Computed values

We ran DFT-r2SCAN on Sc3Ru4In in R-3m, no. 166 and found that its formation energy is -0.5 eV atom⁻¹.